Simulation summary

With r2SCAN+rVV10, we obtain for CsLiZn$_2$Br$_6$ in I4/mcm, no. 140 a magnetic moment of 0.00 μB/formula unit.